DFT results

AgF₂ (P2₁/c) (+1% biaxial strain in the (001) plane) was studied in r2SCAN, where its D(E) averaged from about 0.2 eV below to about 0.2 eV above EF equals 0.446 states/eV per atom, its strain energy per atom equals 0.207 meV/atom and its mean in-plane stress (negative in compression) equals 0.193 GPa.
Sr₂ZrNi₃Sb₄ (P4̄m2) was studied in r2SCAN, where its D(E) averaged from about 0.2 eV below to about 0.2 eV above EF equals 0.453 states/eV per atom, its shear modulus (VRH average) equals 14.39 GPa, its modulus of elasticity (Hill average) equals 40.70 GPa, its elastic tensor component C11 equals 120.5 GPa, its elastic tensor component C12 equals 55.35 GPa and its elastic tensor component C13 equals 57.41 GPa.
Rh₂CuAl (P4/mmm) was studied in r2SCAN, where its D(E) averaged from about 0.2 eV below to about 0.2 eV above EF equals 0.950 states/eV per atom and its ⟨vF⟩ equals 2.962 10⁵ m/s.
Within HISS, Nb₃MoCN₂ (Imm2) is found to have a D(E) averaged from about 0.2 eV below to about 0.2 eV above EF of 0.273 states/eV per atom.
LaHg3Al (I4mm) (+0.5% biaxial strain in the (001) plane) was studied in r2SCAN, where its D(E) averaged from about 0.2 eV below to about 0.2 eV above EF equals 0.399 states/eV per atom, its strain energy per atom equals 0.370 meV/atom and its mean in-plane stress (negative in compression) equals 0.456 GPa.
Within r2SCAN, TiPdAl (P6₃/mmc) is found to have a D(E) averaged from about 0.2 eV below to about 0.2 eV above EF of 0.711 states/eV per atom.
2H-VTe2 (P63/mmc) was studied in r²SCAN+rVV10, where its D(E) averaged from about 0.2 eV below to about 0.2 eV above EF equals 0.168 states/eV per atom, its spin polarisation near the Fermi level equals 55.87 % and its maximum local spin moment equals 1.218 μB.
Within PBEsol, PtCdAgZn (P4mm) (on the lattice of PtAuAgZn) is found to have a D(E) averaged from about 0.2 eV below to about 0.2 eV above EF of 0.298 states/eV per atom, a directionally averaged bare plasma frequency of 6.950 eV, an unscreened plasma energy in the basal plane of 6.744 eV, a free-carrier plasma energy in the c direction of 7.346 eV, a bulk resistivity × MFP, directional mean of 10.54 10⁻¹⁶ Ω m² and a ρ0λ within the basal plane of 10.71 10⁻¹⁶ Ω m².
Pt₅Au (P4/mmm) was studied in TM, where its D(E) averaged from about 0.2 eV below to about 0.2 eV above EF equals 1.462 states/eV per atom.
Within HSE06, Ir₅Cd (P4/mmm) is found to have a D(E) averaged from about 0.2 eV below to about 0.2 eV above EF of 0.656 states/eV per atom, a shear modulus (VRH average) of 144.2 GPa, a modulus of elasticity (Hill average) of 370.9 GPa, an elastic tensor component C11 of 567.7 GPa, an elastic tensor component C12 of 143.4 GPa and an elastic tensor component C13 of 190.7 GPa.
Within LDA, cubic Ti₃Sb is found to have a D(E) averaged from about 0.2 eV below to about 0.2 eV above EF of 1.742 states/eV per atom.
Within WC, ZrAuAg₂ (I4̄m2) is found to have a D(E) averaged from about 0.2 eV below to about 0.2 eV above EF of 0.670 states/eV per atom and a ⟨vF⟩ of 4.135 10⁵ m/s.
Zn₄OTe₃ (P4̄3m) was studied in AM05 (remark: doubtful), where its D(E) averaged from about 0.2 eV below to about 0.2 eV above EF equals 0.267 states/eV per atom.
TiTa₄Cr₅ (P4/mmm) was studied in r2SCAN, where its D(E) averaged from about 0.2 eV below to about 0.2 eV above EF equals 1.194 states/eV per atom.
A (101̄0)-oriented surface of hexagonal CoS (14.3 Å film) was studied in HSE06, where its D(E) averaged from about 0.2 eV below to about 0.2 eV above EF equals 0.305 states/eV per atom.
Fe3Al2Ga (P-3m1) was studied in HSE12s, where its D(E) averaged from about 0.2 eV below to about 0.2 eV above EF equals 0.311 states/eV per atom, its spin polarisation near the Fermi level equals -46.19 % and its maximum local spin moment equals 2.746 μB.
HfTaGaC (P-3m1) (+1% biaxial strain in the (11-20) plane) was studied in r²SCAN+SOC, where its D(E) averaged from about 0.2 eV below to about 0.2 eV above EF equals 0.286 states/eV per atom, its strain energy per atom equals 3.365 meV/atom and its mean in-plane stress (negative in compression) equals 3.558 GPa.
Within BLYP, NbPt₂ (Immm) (+1.5% shear strain between [100] and [001]) is found to have a D(E) averaged from about 0.2 eV below to about 0.2 eV above EF of 0.641 states/eV per atom, a ⟨vF⟩ of 5.572 10⁵ m/s, a strain energy per atom of 0.741 meV/atom and a shear stress component of 0.924 GPa.
Cu3Ag2Sn (Amm2) (+3.6% uniaxial strain along [100]) was studied in r2SCAN, where its D(E) averaged from about 0.2 eV below to about 0.2 eV above EF equals 0.275 states/eV per atom, its strain energy per atom equals 3.027 meV/atom and its uniaxial normal stress (compression negative) equals 1.587 GPa.
Within r²SCAN+D3(BJ), Pt₃TeS₅ (Cm) (+3% uniaxial strain along [010]) is found to have a D(E) averaged from about 0.2 eV below to about 0.2 eV above EF of 0.117 states/eV per atom, a strain energy per atom of 8.065 meV/atom and a uniaxial normal stress (compression negative) of 4.434 GPa.
TiIrGa₅ (P4/mmm) was studied in r2SCAN, where its D(E) averaged from about 0.2 eV below to about 0.2 eV above EF equals 0.428 states/eV per atom.
Within PBEsol, PbSnCdSe3 (I4mm) is found to have a D(E) averaged from about 0.2 eV below to about 0.2 eV above EF of 0.078 states/eV per atom.
Sc2InS (R-3m) was studied in MGGAC, where its D(E) averaged from about 0.2 eV below to about 0.2 eV above EF equals 0.469 states/eV per atom and its ⟨vF⟩ equals 4.466 10⁵ m/s.
Within r2SCAN, base-centered orthorhombic (BCO) NiTi (-1% biaxial strain in the (001) plane) is found to have a D(E) averaged from about 0.2 eV below to about 0.2 eV above EF of 0.490 states/eV per atom, a ⟨vF⟩ of 2.602 10⁵ m/s, a strain energy per atom of 1.487 meV/atom and a mean in-plane stress (negative in compression) of -1.986 GPa.
monoclinic NiCo₂Se₄ was studied in PBEsol, where its D(E) averaged from about 0.2 eV below to about 0.2 eV above EF equals 0.645 states/eV per atom.
Within PBEsol, Ba₂CuO₃ (Immm) (+1.2% biaxial strain in the (001) plane) is found to have a D(E) averaged from about 0.2 eV below to about 0.2 eV above EF of 0.117 states/eV per atom, a strain energy per atom of 2.004 meV/atom and a mean in-plane stress (negative in compression) of 1.769 GPa.
A (101)-oriented surface of Ti₄Nb₃ (I4/mmm) (9.7 Å film) was studied in r²SCAN+D3(BJ), where its D(E) averaged from about 0.2 eV below to about 0.2 eV above EF equals 1.456 states/eV per atom.
Within PBEsol, YRhC2 (Amm2) (-2% uniaxial strain along [010]) is found to have a D(E) averaged from about 0.2 eV below to about 0.2 eV above EF of 0.206 states/eV per atom, a strain energy per atom of 3.687 meV/atom and a uniaxial normal stress (compression negative) of -4.560 GPa.
Ag₂CuAl₃ (P3̄m1) was studied in r2SCAN, where its D(E) averaged from about 0.2 eV below to about 0.2 eV above EF equals 0.345 states/eV per atom, its directionally averaged bare plasma frequency equals 6.932 eV, its unscreened plasma energy in the basal plane equals 7.036 eV, its free-carrier plasma energy in the c direction equals 6.719 eV, its bulk resistivity × MFP, directional mean equals 9.929 10⁻¹⁶ Ω m² and its ρ0λ within the basal plane equals 9.636 10⁻¹⁶ Ω m².
Within TASK, CdPt₅Pd₂ (I4/mmm) (+1.8% shear strain between [001] and [100]) is found to have a D(E) averaged from about 0.2 eV below to about 0.2 eV above EF of 1.072 states/eV per atom.
RbMoBr6 (R-3m) was studied in PBEsol, where its D(E) averaged from about 0.2 eV below to about 0.2 eV above EF equals 0.649 states/eV per atom, its spin polarisation near the Fermi level equals 99.20 % and its maximum local spin moment equals 0.877 μB.
Within r2SCAN, the (100) surface of SrCo2GeN (Cmcm) (3.9 Å film) is found to have a D(E) averaged from about 0.2 eV below to about 0.2 eV above EF of 0.766 states/eV per atom.